Simulation summary

Calculations on C2Ta [P6/mmm] with MS1 yield a unit cell volume (3 atoms) of 27.45 Å³.
Calculations on Sb3ScSe4Te2 [Pm] with rev-vdW-DF2 yield a volume of the unit cell of 281.4 Å³, a number of atoms in the cell of 10 and a volume per atom of 28.14 Å³.
With PBEsol, we obtain for AsGa4In6P5Sb4 [C2] (remark: doubtful: it relaxed to a cell whose proportions differ from the given one's by over 8%) a cell volume of 1075 Å³, a number of atoms in the cell of 40 and a volume per atom of 26.87 Å³.
Calculations on A-site-ordered perovskite Cr4Cu3O12Y with r²SCAN (remark: doubtful) yield a unit cell volume (40 atoms) of 380.2 Å³.
With r²SCAN, we obtain for Bi2KO6Sr [R3] a cell volume V (hexagonal axes, 30 atoms) of 505.2 Å³.
Calculations on CoHfSi2Ti [I-4m2] with PET-OMat-S (machine-learned potential) yield a unit-cell volume (10 atoms) of 150.9 Å³ and a volume per atom of 15.09 Å³.
Calculations on Cs2SiF6 (cesium hexafluorosilicate) [Fm-3m] with PBEsol yield a unit cell volume (36 atoms) of 690.8 Å³.
Calculations on ZrS (zirconium monosulfide) [P4/nmm] with GFN1-xTB (tight binding) yield a unit-cell volume (Z = 2) of 80.29 Å³ and a volume per atom of 20.07 Å³.